Calculated properties

Task: estimate the DFT-r2SCAN result for Nd4Ru3OsSi4 in P-4m2.
Answer: unit cell volume (12 atoms) 247.7 Å³ and volume per atom 20.64 Å³

Task: estimate the DFT-r2SCAN result for Ta2V3Sn in P63/mmc.
Answer: unit cell volume (12 atoms) 192.1 Å³

Q: What does r²SCAN+rVV10 give for InS in #160?
A: The unit cell volume (hexagonal axes) is 279.0 Å³ and the number of formula units Z is 6.

Q: What does N12 give for O2Si in #182?
A: The unit cell volume is 194.4 Å³ and the number of formula units Z is 4.

Task: estimate the DFT-r2SCAN result for Ca2Cu3Li2Zn12 in #166.
Answer: unit cell volume (hexagonal axes) 876.1 Å³, number of atoms in the cell 57 and volume per atom 15.37 Å³

Task: estimate the DFT-PBEsol result for C4Ge2PbSi5 in #146.
Answer: unit cell volume (hexagonal axes, 36 atoms) 527.7 Å³

Task: estimate the optPBE-vdW result for Al2PAs in P-4m2.
Answer: unit cell volume 89.19 Å³ and number of formula units Z 1

Q: What does DFT-PBEsol give for Ta2CrN3 in P-62m?
A: The unit cell volume (Z = 1) is 63.72 Å³.

Task: estimate the PET-OMat-S (machine-learned potential) result for Hf2WRu3Si3 in Amm2.
Answer: unit cell volume (Z = 2) 272.9 Å³ and volume per atom 15.16 Å³

Q: What does DFT-r2SCAN give for Ga11Ge7Hg7P25 in #1?
A: The unit cell volume is 1070 Å³, the number of formula units Z is 1 and the volume per atom is 21.39 Å³.

Task: estimate the DFT (LDA) result for ZrTiHf2O8 in Immm.
Answer: unit cell volume 280.1 Å³ and number of atoms in the cell 24

Task: estimate the DFT-HSE06 result for LiCu3TiS4 in P-43m.
Answer: unit cell volume (Z = 1) 168.1 Å³